Computed values

According to GGA-PBEsol, BiO2 in C2/c has a static εr of 30.

At the GGA-PBEsol level, Cd2MgS2Te in Imm2 (remark: doubtful) shows a static εr of 9.

According to r2SCAN and r2SCAN+rVV10, C4H6FKN2O6S in P-1 has a static εr of 4.

According to r²SCAN, BeSrSbH in P3m1 has a static εr of 13.

In experiments on CoGa2O4 (spinel, Fd-3m), the static permittivity is 9.2. At the HSE level, CoGa2O4 (cobalt gallium oxide) in Imma shows a static εr of 10.

According to GGA-PBEsol, CsBrF2 in R-3m (-0.75% biaxial strain in the (0001) plane) has a static εr of 8.

In experiments on LaYO3 (Pnma), the static permittivity is 29 (film, La2O3 and Y2O3 combined 1:1). At the HSE level, LaYO3 (lanthanum yttrium oxide) in Ibca shows a static εr of 16.

At the r2SCAN+D3(BJ)-ATM level, BeMg2ZnTe4 (beryllium magnesium zinc telluride) in P-42m shows a static εr of 8.

According to r²SCAN, Rb2O2H2SeCl4 in Cmc21 has a static εr of 10.

According to r²SCAN, V2Fe3Ge2 in R3m has a static εr of 74.

At the r2SCAN+U and HSE06 level, CoIn2SnO6 (cobalt indium tin oxide) in R3 shows a static εr of 12.

According to r²SCAN, ScCuSrSe2S in Cmcm has a static εr of 18.

According to r²SCAN, Cd2Li2Rb2Se3S in C2 has a static εr of 10.

According to r2SCAN and r2SCAN+rVV10, Ru2K4OCl10 in I4/mmm has a static εr of 7.

At the r2SCAN and r2SCAN+rVV10 level, Ba(OH)2·H2O in Pmc21 shows a static εr of 8.

At the r²SCAN level, Mg2BaSi2O7 in C2/c (+2% uniaxial strain along [100], other dimensions held) shows a static εr of 10.

At the GGA-PBEsol level, KHTe in P21/m shows a static εr of 6.

According to GGA-PBEsol, AgNaBeSiSe4 in I-4 (-0.8% uniaxial strain along [110]) has a static εr of 10.

According to r2SCAN+U and HSE06, FeSnWO6 (iron tin tungsten oxide) in C2/c has a static εr of 24.

At the r²SCAN level, SnCd2GeP4 in I-4 shows a static εr of 14.

At the r2SCAN and r2SCAN+rVV10 level, Bi2GeSe4 in R3m shows a static εr of 51.

According to GGA-PBEsol, K2TeO4 in I4/mmm has a static εr of 13.

According to GGA-PBEsol, Li3ClI2 in Imm2 (+0.75% biaxial strain in the (001) plane) has a static εr of 5.

At the r²SCAN level, Mg3SeS2 in Cc shows a static εr of 6.

According to GGA-PBEsol, BaCaIn2Al2Te8 in P422 (remark: doubtful) has a static εr of 14.

At the r2SCAN and r2SCAN+rVV10 level, defect chalcopyrite CdAl2Se4 in I-4 shows a static εr of 8.

At the r2SCAN and r2SCAN+rVV10 level, Tl4GeS4 in Cc shows a static εr of 28.

At the r²SCAN level, Zn2YLaAs2O2 in P4mm shows a static εr of 25.

At the r2SCAN and HSE06 level, CrAsS in P213 shows a static εr of 13.

At the r2SCANh level, NaReO4 (sodium rhenium oxide) in P-1 shows a static εr of 4.

In experiments on BaSn(BO3)2 (R-3), the static permittivity is 8.5 (dolomite type, ceramic, at 1 MHz). According to r²SCAN, BaSn(BO3)2 in R-3 has a static εr of 10.

According to r²SCAN, Cs2RbTlPd2S4 in Cm (+1.12% shear strain between [001] and [010]) has a static εr of 13.